Dy2O3 [P-3m1], Dy 3d core level, reference: dysprosium, in space group 194
functional: r²SCAN
chemical shift of the core level: -0.65 eV
core-level shift excluding final-state screening: -3.20 eV
final-state screening contribution to the chemical shift: 2.54 eV